DFT results

| Crystal | Space group | System | Theory | Remark | Substitution energy [eV] |
|---|---|---|---|---|---|
| orthorhombic SrHgPb | Cmc2₁, orthorhombic | Ta_Sr defect, 1 in 8 | r²SCAN+SOC | doubtful: it includes the strain energy of another functional's geometry | 5.2 |
| Pd5AuAs | P4/mmm | In substituting for Pd (11-fold site), 1 in 20 | SevenNet-0 (machine-learned potential) | - | -0.4 |
| cubic cesium rubidium aluminum chloride Cs2RbAlCl6 | Fm-3m | substitutional K impurity at the Rb site, 1 in 4 | r²SCAN+D3(BJ) | - | -0.1 |
| orthorhombic InGa₄As₂Sb₃ | F222, orthorhombic | Zn_Ga defect (site 2 of 2), 1 in 12 | DFT-LDA | doubtful: it includes the strain energy of another functional's geometry | 0.5 |